DFT-r2SCAN run on Ca2Rh5B2Sb [P4/mbm, #127] finished: reflectivity (450 nm) = 44 %, reflectivity (550 nm) = 51 %, reflectivity (633 nm) = 48 %, reflectivity (650 nm) = 47 %
DFT-r2SCAN run on PrPtAl [Pnma] finished: reflectivity (450 nm) = 48 %, reflectivity (550 nm) = 52 %, reflectivity (633 nm) = 56 %, reflectivity (650 nm) = 57 %
DFT-r2SCAN run on Mg2RhHg2 [I4/mmm, #139] finished: reflectivity (450 nm) = 63 %, reflectivity (550 nm) = 68 %, reflectivity (633 nm) = 69 %, reflectivity (650 nm) = 71 %
DFT-r2SCAN run on Ti2Au8Al [Immm, #71] finished: reflectivity (450 nm) = 52 %, reflectivity (550 nm) = 51 %, reflectivity (633 nm) = 52 %, reflectivity (650 nm) = 53 %
r2SCAN+rVV10 run on La3MgO [Pmmm] finished: reflectivity (450 nm) = 55 %, reflectivity (550 nm) = 63 %, reflectivity (633 nm) = 64 %, reflectivity (650 nm) = 64 %
DFT-r2SCAN run on Zr4Ir2N [Fd-3m, #227] finished: reflectivity (450 nm) = 44 %, reflectivity (550 nm) = 46 %, reflectivity (633 nm) = 48 %, reflectivity (650 nm) = 48 %
DFT-r2SCAN run on HfTiMnCo [F-43m, #216] finished: reflectivity (450 nm) = 57 %, reflectivity (550 nm) = 54 %, reflectivity (633 nm) = 52 %, reflectivity (650 nm) = 52 %
DFT-r2SCAN run on ZrMoN [P4/nmm] finished: reflectivity (450 nm) = 48 %, reflectivity (550 nm) = 41 %, reflectivity (633 nm) = 43 %, reflectivity (650 nm) = 45 %
DFT-r2SCAN run on YRhAg [P63/mmc, #194] finished: reflectivity (450 nm) = 58 %, reflectivity (550 nm) = 57 %, reflectivity (633 nm) = 56 %, reflectivity (650 nm) = 56 %
DFT-r2SCAN run on HfRhAu2 [Cmcm, #63] finished: reflectivity (450 nm) = 56 %, reflectivity (550 nm) = 56 %, reflectivity (633 nm) = 52 %, reflectivity (650 nm) = 52 %
r2SCAN+rVV10 run on SrAg3Bi2 [C2/m, #12] finished: reflectivity (450 nm) = 55 %, reflectivity (550 nm) = 54 %, reflectivity (633 nm) = 53 %, reflectivity (650 nm) = 52 %
DFT-r2SCAN run on Mg3In3Sn2 [Pmmm] finished: reflectivity (450 nm) = 82 %, reflectivity (550 nm) = 85 %, reflectivity (633 nm) = 84 %, reflectivity (650 nm) = 84 %
DFT-r2SCAN run on Pd3Ag2Se2 [C2/m, #12] finished: reflectivity (450 nm) = 40 %, reflectivity (550 nm) = 48 %, reflectivity (633 nm) = 52 %, reflectivity (650 nm) = 52 %
DFT-r2SCAN run on Ti4GaSiN2 [P-6m2, #187] finished: reflectivity (450 nm) = 51 %, reflectivity (550 nm) = 53 %, reflectivity (633 nm) = 51 %, reflectivity (650 nm) = 51 %
DFT-r2SCAN run on Sc2FeCu [Fm-3m, #225] finished: reflectivity (450 nm) = 36 %, reflectivity (550 nm) = 60 %, reflectivity (633 nm) = 65 %, reflectivity (650 nm) = 65 %
DFT-r2SCAN run on Y2Mo2Si2C [C2/m, #12] finished: reflectivity (450 nm) = 48 %, reflectivity (550 nm) = 50 %, reflectivity (633 nm) = 50 %, reflectivity (650 nm) = 50 %
DFT-r2SCAN run on SnRuS [P21/c, #14] finished: reflectivity (450 nm) = 46 %, reflectivity (550 nm) = 44 %, reflectivity (633 nm) = 42 %, reflectivity (650 nm) = 42 %
DFT-r2SCAN run on HfPt5Au2 [I4/mmm, #139] finished: reflectivity (450 nm) = 61 %, reflectivity (550 nm) = 62 %, reflectivity (633 nm) = 60 %, reflectivity (650 nm) = 59 %
DFT-r2SCAN run on Y3Ir8Cu [R3m, #160] finished: reflectivity (450 nm) = 66 %, reflectivity (550 nm) = 69 %, reflectivity (633 nm) = 69 %, reflectivity (650 nm) = 69 %
DFT-r2SCAN run on Mg2Pd3Ag [Cmmm, #65] finished: reflectivity (450 nm) = 55 %, reflectivity (550 nm) = 58 %, reflectivity (633 nm) = 62 %, reflectivity (650 nm) = 63 %
DFT-r2SCAN run on MgPt5 [Cmmm] finished: reflectivity (450 nm) = 66 %, reflectivity (550 nm) = 70 %, reflectivity (633 nm) = 71 %, reflectivity (650 nm) = 71 %
DFT-r2SCAN run on Zr2RhSi [Pmc21, #26] finished: reflectivity (450 nm) = 52 %, reflectivity (550 nm) = 57 %, reflectivity (633 nm) = 58 %, reflectivity (650 nm) = 58 %
DFT-r2SCAN run on HfVSi [Pnma] finished: reflectivity (450 nm) = 47 %, reflectivity (550 nm) = 50 %, reflectivity (633 nm) = 53 %, reflectivity (650 nm) = 53 %
r2SCAN+rVV10 run on Au5Sb4 [I4/m, #87] finished: reflectivity (450 nm) = 65 %, reflectivity (550 nm) = 70 %, reflectivity (633 nm) = 72 %, reflectivity (650 nm) = 72 %
DFT-r2SCAN run on CrB-type SrGe [Cmcm, #63] finished: reflectivity (450 nm) = 41 %, reflectivity (550 nm) = 44 %, reflectivity (633 nm) = 36 %, reflectivity (650 nm) = 35 %
DFT-r2SCAN run on La2CuIn2 [C2/m, #12] finished: reflectivity (450 nm) = 48 %, reflectivity (550 nm) = 53 %, reflectivity (633 nm) = 53 %, reflectivity (650 nm) = 53 %
DFT-r2SCAN run on gamma2-AuZn3 finished: reflectivity (450 nm) = 72 %, reflectivity (550 nm) = 69 %, reflectivity (633 nm) = 66 %, reflectivity (650 nm) = 66 %
r2SCAN+rVV10 run on Cs2HgCl [Cmcm, #63] finished: reflectivity (450 nm) = 6 %, reflectivity (550 nm) = 11 %, reflectivity (633 nm) = 18 %, reflectivity (650 nm) = 18 %
DFT-r2SCAN run on Sc4IrPd2Sn [R-3m, #166] finished: reflectivity (450 nm) = 37 %, reflectivity (550 nm) = 40 %, reflectivity (633 nm) = 50 %, reflectivity (650 nm) = 52 %
DFT-r2SCAN run on Pt2ZnGa3 [Pmc21, #26] finished: reflectivity (450 nm) = 53 %, reflectivity (550 nm) = 53 %, reflectivity (633 nm) = 52 %, reflectivity (650 nm) = 53 %
DFT-r2SCAN run on anti-ThCr2Si2-type Ho2BiO2 finished: reflectivity (450 nm) = 15 %, reflectivity (550 nm) = 49 %, reflectivity (633 nm) = 66 %, reflectivity (650 nm) = 66 %
DFT-r2SCAN run on Rh4PdGa3 [P4/mmm] finished: reflectivity (450 nm) = 53 %, reflectivity (550 nm) = 55 %, reflectivity (633 nm) = 57 %, reflectivity (650 nm) = 57 %